| Formula | Space group | Functional | Remark | Net magnetic moment per formula unit [μB] |
|---|---|---|---|---|
| hexagonal CsTi₃InSn₄ | P6/mmm | r2SCAN+rVV10 | the magnetic order is undecided | 0.00 |
| tetragonal Lu₂Au₂Sn | P4/mbm | DFT (r2SCAN) | - | 0.00 |
| monoclinic Zr₃Se₄S₂ | C2/m | DFT (r2SCAN) | - | 0.00 |
| RbCrTa2O7 | Pmc21 | DFT (r2SCAN) | another spin order may be lower | 2.99 |
| tetragonal CsNaBa₄Ta₆O₂₀ | P4mm | r2SCAN+rVV10 | - | 0.00 |
| tetragonal UMn₂B₂ | I4/mmm | DFT-PBE | - | 0.1 |
| tetragonal Ti₂FeIr₂PtAl₂ | P4̄m2 | PBEsol+SOC | - | 0.36 |
| tetragonal ZnBeTe₂ | I4̄2d | HSE06+D3 | - | 0.00 |
| orthorhombic ZrMo₃B₂C₂ | Amm2 | DFT (r2SCAN) | - | 0.00 |
| triclinic CuNiHfO₄ | P1 | r2SCAN+U | - | 0.00 |
| Fe3Co3Si2 | R3m | PBE+D2 | - | 10.68 |
| tetragonal CrFe₁₄Al | P4/mmm | DFT (r2SCAN) | - | 33.05 |
| monoclinic Ba₅ScO₆ | C2/m | DFT (r2SCAN) | - | 0.00 |
| CdBeSe2 | Pna21 | r2SCAN+rVV10 | - | 0.00 |
| Cs2KMoI6 | Fm-3m | DD-r2SCANH | another spin order may be lower | 3.0 |
| monoclinic MnPSe₃ | C2/m | DFT-PBE | other calculations of this phase find no net moment | 4.67 |